Calculations on DyGa₄Ni [Cmcm] with r2SCAN yield a formation energy of -0.57 eV per atom. As measured, NbO2 (I41/a) has a longitudinal speed of sound of 7.832 km/s (tetragonal, 296 K, Hill average from single-crystal constants, ultrasonic pulse), a transverse speed of sound of 4.069 km/s (tetragonal, 298 K, Hill average from single-crystal constants, ultrasonic pulse) and a Debye temperature of 594.8 K (tetragonal, 296 K, from elastic constants, Hill average of measured single-crystal constants). With r2SCAN, we obtain for α-NbO2 [I41/a] a K/G of 2.60, a longitudinal sound velocity of 7.81 km s⁻¹, a shear wave velocity of 3.94 km s⁻¹, an average elastic wave velocity v_m of 4.41 km s⁻¹, a Debye temperature θ_D of 578 K and an amorphous limit of the lattice thermal conductivity of 1.7 W/m-K. Calculations on Ga₄LaRh [Cmcm] with r2SCAN yield a closest Rh–Ga contact distance of 2.41 angstrom, a first-neighbor distance r(Ga–Ga) of 2.60 angstrom and a closest La–Ga contact distance of 3.03 angstrom. Calculations on GaIn₃P₄ [R3̄m] with HISS yield an average volume per atom of 19.3 Å³/atom. Calculations on holes in AgGaSeS [I212121] with HSE06 with spin–orbit coupling yield a maximum S²σ/τ at room temperature of 16 ×10¹⁰ W/(m K² s), a maximum S²σ/τ at 600 K of 35 ×10¹⁰ W/(m K² s) and a maximum S²σ/τ at 900 K of 46 ×10¹⁰ W/(m K² s). Calculations on O₆RbTe₂ [R3̄m] with r2SCAN yield a density of 5.21 g/cm3 and a cohesive energy E_c of 3.75 eV per atom. With r2SCAN, we obtain for NiSbZr₂ [P2₁/m] a n(Sb 5p) per atom summed over filled states of 3.7 and an occupied Sb 5p band center relative to the Fermi level of -3.73 eV. Calculations on a Sc self-interstitial (Scᵢ) in GeSc₂Te₄ [C2/m] (under the most favorable growth conditions for the defect) with r²SCAN+rVV10 with HSE06 band edges (remark: further charges may be stable) yield a defect formation energy at the valence band maximum (q = +3) of 0.16 eV and a defect formation energy at the valence band maximum (q = +2) of 0.67 eV.